r2SCAN predicts that orthorhombic Al<sub>5</sub>CuZr<sub>2</sub> (space group Pbam, #55) has an absorption length at 30.4 nm (TDDFT) of 15.7 nm, an absorption length at 58.4 nm (TDDFT) of 68.6 nm, a 30.4 nm reflectivity calculated with time-dependent DFT of 0.97 % and a 58.4 nm reflectivity calculated with time-dependent DFT of 3.51 %.